Computed values

| Formula | Symmetry | Method | Unit cell volume [Å³] | Number of atoms in the cell | Volume per atom [Å³] |
|---|---|---|---|---|---|
| ordered Hg₀.₇₅Zn₀.₂₅Se₀.₅Te₀.₅ | Amm2 | PET-OMAD-S (machine-learned potential) | 479.0 | 16 | 29.94 |